{"compound": "triclinic Ti11O18", "space_group": "P1, No. 1", "method": "HSE06", "maximum absolute local magnetic moment on Ti (atomic-sphere integration) [μB]": 0.65}
{"compound": "rhombohedral In2Rh3Sc2", "space_group": "R-3m, No. 166", "method": "r2SCAN", "reflectivity (450 nm) [%]": 42, "reflectivity (550 nm) [%]": 50, "reflectivity (633 nm) [%]": 48, "reflectivity (650 nm) [%]": 48}
{"compound": "orthorhombic TiBi2O5", "space_group": "Cmc21, No. 36", "method": "r2SCAN", "remark": "signs depend on the cell's orientation", "piezoelectric modulus e15 [C m⁻²]": -0.24, "piezoelectric modulus e24 [C m⁻²]": 0.79, "piezoelectric modulus e31 [C m⁻²]": 1.40, "piezoelectric modulus e32 [C m⁻²]": 1.55, "piezoelectric modulus e33 [C m⁻²]": 2.12}
{"compound": "Fdd2 PtF4(010) on P63/mmc MoTe2(0001)", "method": "r2SCAN+rVV10", "work of separation W_sep [J m-2]": 0.63, "minimum interfacial distance [Å]": 2.74, "potential step due to the interface dipole [eV]": 4.59}
{"compound": "orthorhombic TiTl5F9", "space_group": "Pmc21, No. 26", "method": "r2SCAN", "remark": "without LO-TO splitting", "maximum zone-center phonon frequency (no LO-TO splitting) [cm^-1]": 587}
{"compound": "orthorhombic Fe4ZrSi2", "space_group": "Pnnm, No. 58", "method": "r2SCAN+DMFT at 600 K with a fixed double counting", "magnetic-ion contribution to the states at the poorer edge of the DMFT gap (0 if there is no gap or a wide band sets it) [%]": 0.00, "average long-lived magnetic moment of the Fe atoms from DMFT [μB]": 1.00}
{"compound": "Ca3MgN2", "space_group": "C2/m", "method": "r2SCAN+rVV10", "electronic DOS at the Fermi energy [per eV per atom]": 0.25}
{"compound": "trigonal Zn2Pd2Sr3P4", "space_group": "P-3m1, No. 164", "method": "r2SCAN", "visible light transmittance of a 10 nm film [%]": 54, "width of the photon-energy range with hyperbolic dispersion [eV]": 0.47, "mean ε2 over 800–2500 nm (interband only, no Drude term)": 4.8}